r2SCAN+rVV10 gives ZrMoSe3Te (P3m1) a cell volume V (Z = 1) of 145.3 Å³.
DFT-r2SCAN gives tetragonal Hf4TiN5 (No. 87) a unit-cell volume of 225.0 Å³ and a number of formula units Z of 2.
DFT-r2SCAN gives monoclinic NbVSe4 (No. 10) a unit cell volume of 136.0 Å³ and a number of formula units Z of 1.
rev-vdW-DF2 predicts that monoclinic Bi3InS6 (No. 11) has a cell volume of 490.6 Å³, a number of formula units Z of 2 and a volume per atom of 24.53 Å³.
vdW-DF3-opt1 gives GaAl3P3As (R3m) a volume of the unit cell (hexagonal axes) of 507.5 Å³ and a number of formula units Z of 3.
DFT-PBEsol gives InGa4As3Sb2 (R3m) a unit-cell volume (hexagonal axes, 30 atoms) of 784.4 Å³.
DFT-r2SCAN predicts that tetragonal La2Ni4CoSi3 (No. 115) has a cell volume (Z = 1) of 160.3 Å³.
DFT-PBEsol gives tetragonal AuCu2Li (No. 119) a unit-cell volume (8 atoms) of 105.0 Å³.
PET-OMAD-S+D3(BJ) (machine-learned potential) gives orthorhombic GeSi2O6 (No. 21) a cell volume V (Z = 2) of 261.3 Å³.
DFT-r2SCAN gives orthorhombic BaYPd10 (No. 47) a cell volume V (Z = 1) of 222.5 Å³.
DFT-r2SCAN gives rhombohedral Cs2KZrF6 (No. 148) a cell volume V (hexagonal axes) of 608.7 Å³ and a number of atoms in the cell of 30.
HSEsol predicts that hexagonal Y3AgAl3Si2 (No. 189) has a volume of the conventional unit cell of 174.7 Å³ and a number of atoms in the cell of 9.
DFT-PBE predicts that face-centered cubic Ta has a unit cell volume of 75.36 Å³ and a number of atoms in the cell of 4.
DFT-PBEsol predicts that Zn2TiO4 (Fd-3m) has a unit cell volume (56 atoms) of 600.1 Å³.
DFT (LDA) gives tetragonal CdP2 (No. 98) a volume of the conventional unit cell of 251.0 Å³ and a number of formula units Z of 4.
PET-OMat-S (machine-learned potential) gives orthorhombic In2Ga2AsSb3 (No. 25) a volume of the conventional unit cell of 252.0 Å³ and a number of formula units Z of 1.
DFT-r2SCAN gives monoclinic MgHgSe2 (No. 15) (remark: doubtful: it relaxed to a cell whose proportions differ from the given one's by over 8%) a conventional cell volume of 421.2 Å³ and a number of atoms in the cell of 16.
PBE+U predicts that orthorhombic MgTa2O6 (No. 38) has a unit cell volume of 316.8 Å³ and a number of formula units Z of 2.
DFT-PBEsol predicts that fcc La (No. 225) has a unit cell volume (4 atoms) of 135.4 Å³.
SevenNet-l3i5 (machine-learned potential) predicts that orthorhombic Ba2TiSnO6 (No. 38) has a volume of the unit cell (20 atoms) of 282.9 Å³.
PBE+U gives rhombohedral Ni7SnO12 (No. 148) a conventional cell volume (hexagonal axes) of 576.6 Å³ and a number of formula units Z of 3.
DFT-PBEsol predicts that orthorhombic LuGaPAs (No. 25) has a unit-cell volume of 101.9 Å³ and a number of atoms in the cell of 4.
DFT-r2SCAN predicts that cubic Ca2AuAs (No. 225) has a unit cell volume (16 atoms) of 378.1 Å³.
DFT-r2SCAN gives orthorhombic La2CoRu (No. 38) a unit cell volume of 198.4 Å³, a number of atoms in the cell of 8 and a volume per atom of 24.80 Å³.